Calculated properties

According to r2SCAN+rVV10 with HSE06 band edges, S-site F (F_S) in tetragonal Cd4TeSe2S (space group I-42m) (growth conditions giving the lowest defect formation energy) (remark: further charges may be stable) has a formation energy with Fermi level in mid gap of 0.63 eV.